Computed values

compound & symmetry & functional & result \\
\hline
K3SnTe3 & C2/m, monoclinic & r2SCAN meta-GGA & volume of the conventional unit cell 1150 Å³; number of formula units Z 4 \\
cuprous aluminum tetrachloride & I-4, tetragonal & LDA+U & unit cell volume (12 atoms) 261.8 Å³ \\